monoclinic GaCo₄Fe in #12
functional: r²SCAN
cell volume (12 atoms): 137.8 Å³

monoclinic GeWO₄ in #12
functional: HSE
cell volume: 242.9 Å³
number of atoms in the cell: 24

hexagonal SnO₂ in #194
functional: PW91
cell volume: 367.0 Å³
number of atoms in the cell: 12
volume per atom: 30.59 Å³

triclinic C₆H₁₄I₄N₂O₂Zn in #2
functional: r2SCAN+rVV10
cell volume: 816.1 Å³
number of formula units Z: 2
volume per atom: 14.07 Å³